Compound  Method  Remark  Result  expt.
AlInAs2 (100) (P-4m2) [zincblende (110)]/Na3AgO2 (110) (Ibam) heterostructure  r2SCAN+rVV10 with HSE06 band edges  -  VBM of AlInAs2 relative to Na3AgO2 0.382 eV; CBM of AlInAs2 relative to Na3AgO2 -0.514 eV  -
ZnGeP2 (110) (I-42d)/AgAlS2 (110) (I-42d) heterostructure  r2SCAN+rVV10  this method missed its lab check  VBM of ZnGeP2 relative to AgAlS2 0.78 eV; CBM of ZnGeP2 relative to AgAlS2 -0.34 eV  -
PbS (100) (Fm-3m)/CuGaO2 (01-12) (R-3m) heterostructure  r2SCAN+rVV10 with HSE06 band edges  -  VBM of PbS relative to CuGaO2 0.737 eV; CBM of PbS relative to CuGaO2 -1.26 eV  -
CaIn2P2 (0001) (P6_3/mmc)/BaSiO3 (001) (P2_12_12_1) heterostructure  r2SCAN+rVV10 with HSE06 band edges  -  VBM of CaIn2P2 relative to BaSiO3 3.88 eV; CBM of CaIn2P2 relative to BaSiO3 -1.44 eV  -
CuAlSe2 (101) (I-42d)/K3Bi (10-10) (P6_3/mmc) heterostructure  r2SCAN+rVV10 with HSE06 band edges  -  VBM of CuAlSe2 relative to K3Bi -1.75 eV; CBM of CuAlSe2 relative to K3Bi 0.39 eV  -
InN (10-10) (P6_3mc)/ZnO (11-20) (P6_3mc) heterostructure  r2SCAN+rVV10 with HSE06 band edges  -  VBM of InN relative to ZnO 0.949 eV; CBM of InN relative to ZnO -0.888 eV  the interface of InN with ZnO: valence band offset = 0.82 eV (in size, (0001) face, photoemission), conduction band offset = 1.85 eV (in size, (0001) face, photoemission)
GdNbO4 (010) (C2/c)/BN (0001) (P6_3/mmc) heterostructure  r2SCAN+rVV10 with HSE06 band edges  4f levels left out  VBM of GdNbO4 relative to BN -1.61 eV; CBM of GdNbO4 relative to BN -1.94 eV  -
CdGeAs2 (110) (I-42d)/CdSiAs2 (110) (I-42d) heterostructure  HSE  not checked against measurements  VBM of CdGeAs2 relative to CdSiAs2 0.25 eV; CBM of CdGeAs2 relative to CdSiAs2 -0.76 eV  -
Ge (110) (Fd-3m)/InGaP2 (100) (P-4m2) [zincblende (110)] heterostructure  HSE  not checked against measurements  VBM of Ge relative to InGaP2 0.92 eV; CBM of Ge relative to InGaP2 -0.16 eV  -
P4bm Ba2TiSi2O8(100) on R-3 NiTiO3(0001)  r2SCAN+rVV10 with HSE06 band edges  -  VBM of Ba2TiSi2O8 relative to NiTiO3 -1.38 eV; CBM of Ba2TiSi2O8 relative to NiTiO3 0.317 eV  -
MoS2 (0001) (R3m)/Ca4As2O (001) (I4/mmm) heterostructure  r2SCAN+rVV10 with HSE06 band edges  -  VBM of MoS2 relative to Ca4As2O -0.76 eV; CBM of MoS2 relative to Ca4As2O -1.21 eV  -
C2/m In2Ge2O7(010) on R-3c Ga2O3(0001)  r2SCAN+rVV10 with HSE06 band edges  -  VBM of In2Ge2O7 relative to Ga2O3 -0.08 eV; CBM of In2Ge2O7 relative to Ga2O3 -0.84 eV  -